Simulation summary

We ran rigid-ion Morse (force field) on TiSiO4 (#82) and found that its unit cell volume (Z = 2) is 240.2 Å³.
We ran LDA on PtAg intermetallic (#123) and found that its volume of the unit cell is 30.55 Å³ and its number of atoms in the cell is 2.
We ran r²SCAN on magnesium gold antimonide (MgAu6Sb) (#123) and found that its volume of the conventional unit cell (8 atoms) is 147.8 Å³.
We ran PW91 on Ni4PdCuSn2 intermetallic (#166) and found that its volume of the conventional unit cell (hexagonal axes) is 334.9 Å³, its number of formula units Z is 3 and its volume per atom is 13.95 Å³.
We ran r²SCAN+rVV10 on copper tungsten selenide (Cu2WSe4) (#111) and found that its unit cell volume (Z = 1) is 167.4 Å³ and its volume per atom is 23.92 Å³.
When CdAlGe3Si3AsS (#160) is calculated with HSEsol, the unit-cell volume (hexagonal axes) is 657.0 Å³, the number of formula units Z is 3 and the volume per atom is 21.90 Å³.
We ran HSE06 on LiFeBr2I2 (#5) and found that its volume of the unit cell is 471.6 Å³ and its number of atoms in the cell is 12.
We ran HSE06 on yttrium gold oxide (YAuO2) (#166) and found that its volume of the unit cell (hexagonal axes, 12 atoms) is 197.5 Å³.
When lithium radium phosphide (LiRaP) (#194) is calculated with r²SCAN, the conventional cell volume is 165.8 Å³ and the number of formula units Z is 2.
When RePt8 intermetallic (#139) is calculated with rev-vdW-DF2, the cell volume V is 276.1 Å³ and the number of formula units Z is 2.
We ran r²SCAN on Pd2AuSn (Pmmm) and found that its unit cell volume is 270.8 Å³, its number of atoms in the cell is 16 and its volume per atom is 16.92 Å³.
We ran r²SCAN on BeSiN2 (#29) and found that its unit cell volume (Z = 4) is 137.2 Å³.
When Ba4HfTiZr2O12 (#139) is calculated with r²SCAN, the cell volume is 569.4 Å³, the number of formula units Z is 2 and the volume per atom is 14.24 Å³.
We ran r²SCAN on NiZrWN4 (P-1) and found that its volume of the conventional unit cell is 339.1 Å³ and its number of atoms in the cell is 28.
When Al2AsSb (#156) is calculated with PBEsol, the cell volume is 104.1 Å³, the number of formula units Z is 1 and the volume per atom is 26.02 Å³.
We ran PBE on magnesium nickel silicide (MgNi2Si) (#59) and found that its cell volume V is 109.9 Å³ and its number of formula units Z is 2.
We ran TM on tungsten tantalum carbide (WTa3C4) (#38) and found that its cell volume V (Z = 2) is 216.5 Å³ and its volume per atom is 13.53 Å³.
When MgGa2Al (Pnma) is calculated with r²SCAN+rVV10, the volume of the conventional unit cell (Z = 4) is 286.1 Å³.
We ran PBE+D3(BJ) on tungsten molybdenum selenide (WMoSe4) (#12) and found that its unit-cell volume is 475.4 Å³ and its number of formula units Z is 4.
We ran LDA on Ga3PAsSb (#156) and found that its volume of the unit cell is 139.0 Å³ and its number of formula units Z is 1.
When BiRuO4 (Pna21) is calculated with r²SCAN+rVV10, the unit-cell volume (Z = 4) is 298.3 Å³ and the volume per atom is 12.43 Å³.
When LiPSe2 (C2/m) is calculated with PBE+D3(BJ), the cell volume V (Z = 4) is 311.3 Å³ and the volume per atom is 19.46 Å³.
We ran EAM (force field) on Ag3Al intermetallic (#166) and found that its cell volume (hexagonal axes) is 202.2 Å³ and its number of atoms in the cell is 12.
When AgMnSe2 (I-42d) is calculated with HSE06 (remark: not the ground state; doubtful), the conventional cell volume is 416.9 Å³ and the number of atoms in the cell is 16.
When Ga3AlNAs3 (#38) is calculated with GFN1-xTB (tight binding), the volume of the conventional unit cell is 328.4 Å³ and the number of formula units Z is 2.
When Ca2ZrSnO6 (Pmm2) is calculated with SevenNet-l3i5 (machine-learned potential), the cell volume V is 142.8 Å³ and the number of formula units Z is 1.
When calcium iron oxide (CaFe2O4) (#63) is calculated with r²SCAN+U, the unit cell volume (Z = 4) is 300.2 Å³.
When lutetium silver sulfide (LuAgS2) (#109) is calculated with r²SCAN, the unit cell volume is 336.6 Å³, the number of formula units Z is 4 and the volume per atom is 21.04 Å³.
When ordered Hg0.4Zn0.6S0.4Te0.6 (#44) is calculated with r²SCAN, the unit-cell volume is 544.8 Å³, the number of atoms in the cell is 20 and the volume per atom is 27.24 Å³.
We ran PBE0+SOC on ordered Cd0.4Hg0.6S (#160) and found that its unit-cell volume (hexagonal axes, 30 atoms) is 766.1 Å³ and its volume per atom is 25.54 Å³.
We ran r²SCAN+rVV10 on cadmium zinc telluride (CdZnTe2) (#8) and found that its unit cell volume is 500.2 Å³ and its number of formula units Z is 4.
We ran r²SCAN on K2P2O5 (#2) and found that its cell volume is 305.8 Å³, its number of formula units Z is 2 and its volume per atom is 16.99 Å³.